Within r2SCAN, orthorhombic GeRuS (Pmn21) is found to have a largest shear thickness coupling k2 of 0.7 %, a largest clamped film e31f of 0.32 C/m² and a largest harvesting figure of 0.42 GPa.
Within r²SCAN+U and HSE06, triclinic Bi6FeNb3O18 (P1) is found to have a largest shear thickness coupling k2 of 37.2 %, a largest clamped film e31f of 2.94 C/m² and a largest harvesting figure of 14.3 GPa.